Compound	Symmetry	System	Method	Remark	Result
triclinic CsW$_2$NO$_2$F$_{14}$	P$\bar{1}$	-	BSE on r2SCAN	-	O K-edge linear dichroism 11.41 Mb; energy of the first O K-edge peak below the conduction band minimum (BSE) 8.0 eV
rhombohedral RbDyS$_2$ (rubidium dysprosium sulfide)	R$\bar{3}$m	vacant Dy site	r2SCAN+rVV10 with HSE06 band edges	further charges may be stable	free-to-bound emission linewidth at 300 K (electron capture in charge state -2) 0.41 eV
tetragonal sodium aluminum hydride	-	hole transport	r2SCAN + spin-orbit coupling	-	thermopower at 900 K for a doping level of 1e+18 cm⁻³ 856 μV K⁻¹; thermopower at 900 K for a doping level of 1e+19 cm⁻³ 658 μV K⁻¹; thermopower at 900 K for a doping level of 1e+20 cm⁻³ 459 μV K⁻¹; thermopower at 900 K for a doping level of 1e+21 cm⁻³ 261 μV K⁻¹
monoclinic Cs$_2$UNp$_2$S$_6$ (cesium uranium neptunium sulfide)	C2/m	-	r2SCAN+rVV10	-	b-axis hole effective mass 1.0 mₑ; effective hole mass parallel to a 1.1 mₑ
1T-VS2	P-3m1	-	r2SCAN+rVV10	-	d ln M/d ln V 0.63
monoclinic PtO$_5$P	C2/c	-	DFT-r2SCAN	-	total magnetic moment per atom 0.00 μB per atom
cubic intermetallic MnNiPtIn	F$\bar{4}$3m	-	DFT-r2SCAN	-	absorption cross section per unit volume of a small sphere in water from 400 to 700 nm 23 μm²/μm³; absorption cross section per unit volume of a small sphere in water from 700 to 1350 nm 7.9 μm²/μm³
monoclinic Rb$_5$PaSe$_5$ (rubidium protactinium selenide)	C2/m	-	r2SCAN+rVV10 shifted to the HSE06 gap	-	long-wavelength refractive index 2.06; ε$_{inf}$ 4.24; refractive index at a wavelength of 589 nm 2.25; optical birefringence (λ → ∞) 0.036; birefringence at a wavelength of 589 nm 0.154; energy at which direct absorption first reaches 1 per micrometre 2.64 eV
rhombohedral LaThN$_2$ (lanthanum thorium nitride)	R$\bar{3}$m	-	DFT-r2SCAN	-	volumetric mass density 9.24 g/cm^3; energy relative to the most stable decomposition products -12 meV per atom; E$_{coh}$ 6.56 eV atom⁻¹; density of states at the Fermi level 0.33 per eV per atom
tetragonal Al$_4$Ga$_3$InSr$_2$Ba$_2$	I4mm	strained +1.5% in shear between [110] and [001]	DFT-PBEsol	-	lowest Γ-point phonon frequency excluding acoustic modes (imaginary reported as negative) 64.11 cm-1
rhombohedral Zn$_2$MnAl$_3$S$_8$ (zinc manganese aluminum sulfide)	R$\bar{3}$m	-	DFT-r2SCAN	-	Zn-projected ⟨ω$_{ph}$⟩ 148 cm-1; Mn-projected ⟨ω$_{ph}$⟩ 199 cm-1; Al-projected ⟨ω$_{ph}$⟩ 277 cm-1; S-projected ⟨ω$_{ph}$⟩ 264 cm-1
hexagonal BiGaO$_3$ (bismuth gallium oxide)	P6$_3$/mmc	-	DFT-r2SCAN	-	volume per atom 13.4 Å³ per atom
orthorhombic GaAlTe$_2$ (gallium aluminum telluride)	Cmc2$_1$	-	a fit to the RPA's screening (on r2SCAN's bands)	-	screening parameter μ 1.11 Å⁻¹
tetragonal intermetallic HfZrAg$_2$	P4mm	-	DFT-r2SCAN	-	ΔE$_f$ -0.12 eV atom⁻¹
triclinic stannous sulfate	P$\bar{1}$	-	r2SCAN + spin-orbit coupling	-	hole-band spin splitting 0.00 meV; coefficient α of the SOC-induced valence-band spin splitting 0.00 eV Å; magnitude of the conduction-band spin splitting 0.00 meV; SOC-induced spin-splitting parameter α (conduction band) 0.00 eV Å
monoclinic lithium trihydrogen selenite	Pc	electrons as charge carriers	r2SCAN + spin-orbit coupling	-	thermopower at 300 K for a doping level of 1e+18 cm⁻³ -624 μV K⁻¹; thermopower at 300 K for a doping level of 1e+19 cm⁻³ -426 μV K⁻¹; thermopower at 300 K for a doping level of 1e+20 cm⁻³ -234 μV K⁻¹; thermopower at 300 K for a doping level of 1e+21 cm⁻³ -80 μV K⁻¹